DFT results

* AsTeBr (P3m1): r²SCAN + spin-orbit coupling spin splitting ΔE_VB 200 meV, conduction-band spin splitting 52 meV, linear spin-splitting coefficient of the conduction band 1.1 eV Å
* Cs2NaAg3F12 (R-3): r²SCAN + spin-orbit coupling spin splitting ΔE_VB 0.00 meV, valence-band spin-splitting strength α_v 0.00 eV Å, conduction-band spin splitting 0.00 meV, linear spin-splitting coefficient of the conduction band 0.00 eV Å
* Cs2HfBr4Cl2 (C2/m): r²SCAN + spin-orbit coupling spin splitting ΔE_VB 0.00 meV, valence-band spin-splitting strength α_v 0.00 eV Å, conduction-band spin splitting 0.00 meV, linear spin-splitting coefficient of the conduction band 0.00 eV Å
* PaO(AsO4) (C2/c): r²SCAN + spin-orbit coupling spin splitting ΔE_VB 0.00 meV, valence-band spin-splitting strength α_v 0.00 eV Å, conduction-band spin splitting 0.00 meV, linear spin-splitting coefficient of the conduction band 0.00 eV Å
* C36H38N4O2 (C2): r²SCAN + spin-orbit coupling spin splitting ΔE_VB 0.00 meV, conduction-band spin splitting 0.00 meV
* alpha-OsP4: r²SCAN + spin-orbit coupling spin splitting ΔE_VB 0.00 meV, valence-band spin-splitting strength α_v 0.00 eV Å, conduction-band spin splitting 0.00 meV, linear spin-splitting coefficient of the conduction band 0.00 eV Å
* C12H14Cl2N4Pd2 (P2_1/c): r²SCAN + spin-orbit coupling spin splitting ΔE_VB 0.00 meV, valence-band spin-splitting strength α_v 0.00 eV Å, conduction-band spin splitting 0.00 meV, linear spin-splitting coefficient of the conduction band 0.00 eV Å
* Na2LiAcBr6 (R3): r²SCAN + spin-orbit coupling spin splitting ΔE_VB 0.00 meV, conduction-band spin splitting 0.00 meV
* Si3H (R-3m): r²SCAN + spin-orbit coupling spin splitting ΔE_VB 0.00 meV, valence-band spin-splitting strength α_v 0.00 eV Å, conduction-band spin splitting 0.00 meV, linear spin-splitting coefficient of the conduction band 0.00 eV Å
* Rb2NaAl6F21 (C2): r²SCAN + spin-orbit coupling spin splitting ΔE_VB 4 meV, conduction-band spin splitting 0.00 meV
* RhICl2 (C2/m): r²SCAN + spin-orbit coupling spin splitting ΔE_VB 0.00 meV, valence-band spin-splitting strength α_v 0.00 eV Å, conduction-band spin splitting 0.00 meV, linear spin-splitting coefficient of the conduction band 0.00 eV Å
* KNa2Zn2F7 (I4/mmm): r²SCAN + spin-orbit coupling spin splitting ΔE_VB 0.00 meV, valence-band spin-splitting strength α_v 0.00 eV Å, conduction-band spin splitting 0.00 meV, linear spin-splitting coefficient of the conduction band 0.00 eV Å